Simulation summary

amorphous Si85Al15 oxynitride with 52% N; r²SCAN+rVV10 (remark: a learned potential made the glass); vibrational entropy at 300 K: 1.38 k_B per atom; zero-point energy: 106 meV/atom
BiSn4Mg8 [#221]; r²SCAN; energy above hull: 129 meV/atom; cohesive energy: 2.36 eV/atom; states at Fermi level: 0.26 per eV per atom; unenhanced Sommerfeld coefficient: 8.1 mJ/(mol K²); density: 4.31 g/cm³; formation energy with spin-orbit coupling: -0.127 eV/atom
NiAu3O6 [P3121]; r²SCAN+U, harmonic, at constant volume; harmonic heat capacity at 298 K by r2SCAN+U: 185 J/(mol K)
C4H6ClN3Zn [#14]; r²SCAN+rVV10; isochoric heat capacity (50 K): 39 J/(mol K); isochoric heat capacity (100 K): 81 J/(mol K); isochoric heat capacity (200 K): 129 J/(mol K); isochoric heat capacity (298 K): 160 J/(mol K); isochoric heat capacity (600 K): 240 J/(mol K); isochoric heat capacity (1000 K): 297 J/(mol K)
Bi2RhSr6 [#14]; r²SCAN+rVV10; energy above hull: 82 meV/atom; cohesive energy: 3.14 eV/atom; states at Fermi level: 0.20 per eV per atom; unenhanced Sommerfeld coefficient: 4.32 mJ/(mol K²); density: 4.88 g/cm³; formation energy with spin-orbit coupling: -0.623 eV/atom
AlLi5H2F6 [#212]; harmonic phonons in HSE06 (as a correction to r²SCAN's); ratio of the lowest phonon gap's upper edge to its lower (1 if there is no gap) by HSE06: 1.2; zero-point energy by HSE06: 79.6 meV per atom; vibrational entropy at 298 K by HSE06: 228 J/(mol K); harmonic heat capacity at 298 K by HSE06: 249 J/(mol K)
InNiDy4 [#216]; PBEsol+DMFT at 600 K with a fixed double counting (remark: 4f levels left out); magnetic ions' share of the states at the poorer edge of the gap by DMFT, taken as 0 if there is no gap or a wide band sets it: 0.00 %; electronic heat capacity coefficient by DMFT: 14.16 mJ/(mol K²)
SrPa9O20 [P-1]; r²SCAN; energy above hull: 0.0 meV/atom; cohesive energy: 7.73 eV/atom; states at Fermi level: 0.22 per eV per atom; unenhanced Sommerfeld coefficient: 15.6 mJ/(mol K²); density: 10.02 g/cm³; formation energy with spin-orbit coupling: -3.875 eV/atom
Ni6SbAs [#65]; PBEsol+DMFT; electronic heat capacity coefficient γ: 24.472 mJ/(mol K²)
ZnAuNi2 [#139], (001) in-plane biaxial strain of -0.75%; PBEsol+DMFT; electronic heat capacity coefficient γ: 12.396 mJ/(mol K²)
Pb3S2Se [#164]; r²SCAN; lowest optical phonon at the zone centre (negative if imaginary): 35.87 cm⁻¹; mean linear thermal expansion coefficient at 300 K: 24.89 10⁻⁶/K; thermal expansion coefficient across the c axis at 300 K: 25.46 10⁻⁶/K; thermal expansion coefficient along the c axis at 300 K: 23.75 10⁻⁶/K; mean Grüneisen parameter at 300 K: 2.847; heat capacity at constant pressure at 300 K: 155.40 J/(mol K)
Sc4Fe2Ga5 [P2/m]; r²SCAN; energy above hull: 162 meV/atom; cohesive energy: 3.99 eV/atom; states at Fermi level: 0.65 per eV per atom; unenhanced Sommerfeld coefficient: 16.8 mJ/(mol K²); density: 5.50 g/cm³